DFT results

We ran BLYP on ScLaPt2Al2 [P-3m1] and found that its volume is 21.4 Å³ per atom.